DFT results

Mg<sub>5</sub>SrSe<sub>2</sub>S<sub>4</sub> (C2) / HSE06 hybrid DFT / unit cell volume (24 atoms): 481.7 Å³